First-principles data

Ni3As2O8 (space group P-1, #2) was studied in r²SCAN+U, where its E(VB) − E(VB−1) in the spin channel of the valence-band maximum equals 0.17 eV.
Within r²SCAN+rVV10, MnNa6Te4 (space group P6_3mc, #186) is found to have an E(VB) − E(VB−1) in the spin channel of the valence-band maximum of 0.05 eV.
PuRhPbO6 (space group P-31c, #163) was studied in DFT-r2SCAN, where its E(VB) − E(VB−1) in the spin channel of the valence-band maximum equals 0.04 eV.
Within DFT-r2SCAN, 6H-Ru2ZnBa3O9 is found to have an E(VB) − E(VB−1) in the spin channel of the valence-band maximum of 0.00 eV.
MgMnGe2O6 (space group P21/c) was studied in r²SCAN+U, where its E(VB) − E(VB−1) in the spin channel of the valence-band maximum equals 0.02 eV.
YMn3Al4O12 (space group Im-3) was studied in r²SCAN+U, where its E(VB) − E(VB−1) in the spin channel of the valence-band maximum equals 0.00 eV.
PuBi3K3S8 (space group R-3m, #166) was studied in r²SCAN+rVV10, where its E(VB) − E(VB−1) in the spin channel of the valence-band maximum equals 0.00 eV.
Within r²SCAN+U, Ti4BaO6 (space group Pmm2, #25) is found to have an E(VB) − E(VB−1) in the spin channel of the valence-band maximum of 0.20 eV.
V2FeO5 (space group Cmcm, #63) was studied in r²SCAN+U, where its E(VB) − E(VB−1) in the spin channel of the valence-band maximum equals 0.00 eV.
Within r²SCAN+rVV10, ReCs2I5Br (space group I4mm, #107) is found to have an E(VB) − E(VB−1) in the spin channel of the valence-band maximum of 0.02 eV.
C12H8Br2MnN4 (space group Pnnm, #58) was studied in r²SCAN+rVV10, where its E(VB) − E(VB−1) in the spin channel of the valence-band maximum equals 0.00 eV.
WO5P (space group Fddd, #70) was studied in r²SCAN+U, where its E(VB) − E(VB−1) in the spin channel of the valence-band maximum equals 0.27 eV.
Within DFT-r2SCAN, RhZnF6 (space group P-31c, #163) is found to have an E(VB) − E(VB−1) in the spin channel of the valence-band maximum of 0.00 eV.
Within DFT-r2SCAN, BaRhNbO6 (space group C2) is found to have an E(VB) − E(VB−1) in the spin channel of the valence-band maximum of 0.01 eV.
Within DFT-r2SCAN, Tc2CdBa3O9 (space group P-3m1, #164) is found to have an E(VB) − E(VB−1) in the spin channel of the valence-band maximum of 0.00 eV.
MnLi7N4 (space group P4_2/nmc, #137) was studied in DFT-r2SCAN, where its E(VB) − E(VB−1) in the spin channel of the valence-band maximum equals 0.33 eV.
Within DFT-r2SCAN, RuLi3O4 (space group P2/c, #13) is found to have an E(VB) − E(VB−1) in the spin channel of the valence-band maximum of 0.00 eV.
Within r²SCAN+rVV10, La2HBr3 (space group C2/m, #12) is found to have an E(VB) − E(VB−1) in the spin channel of the valence-band maximum of 0.11 eV.
GdLaO2Br2 (space group P4mm, #99) was studied in r²SCAN+rVV10, where its E(VB) − E(VB−1) in the spin channel of the valence-band maximum equals 0.00 eV.
Within r²SCAN+U, TiTaVO6 (space group P42nm) is found to have an E(VB) − E(VB−1) in the spin channel of the valence-band maximum of 0.00 eV.
Within r²SCAN+U+rVV10, FeKCs2Cl6 (space group Fm-3m, #225) is found to have an E(VB) − E(VB−1) in the spin channel of the valence-band maximum of 0.00 eV.
Within DFT-r2SCAN, Mg2Al3CrS8 (space group R-3m) is found to have an E(VB) − E(VB−1) in the spin channel of the valence-band maximum of 0.00 eV.
CrBi3O7 (space group C222_1, #20) was studied in r²SCAN+U, where its E(VB) − E(VB−1) in the spin channel of the valence-band maximum equals 0.00 eV.
Within r²SCAN+rVV10, PaTl2I4Br2 (space group C2/m, #12) is found to have an E(VB) − E(VB−1) in the spin channel of the valence-band maximum of 1.59 eV and an energy separation between the spin-up and spin-down valence-band maxima of 1.61 eV.